Compound	Space group	Theory	Result
B20 PdAl	-	TM	cell volume 114.1 Å³; number of formula units Z 4
CoTeCl	P21/m	r²SCAN+rVV10	cell volume (Z = 2) 129.2 Å³